Simulation summary

Q: What does r2SCAN+U give for Mn2Fe3Cr(PO4)6 (P1)?
A: The magnetization is 0.43 T.

Q: What does r2SCAN give for europium(II) tetraborate (EuB₄O₇) (Pmn2₁)?
A: The magnetization is 0.81 T.

Task: estimate the r2SCAN result for LiLaAmSbO6 (P-1).
Answer: magnetization 0.55 T

Q: What does r2SCAN give for TiScK₂As₂O (Immm)?
A: The magnetization is 0.072 T and the spin polarization ratio at the Fermi level is 81 %.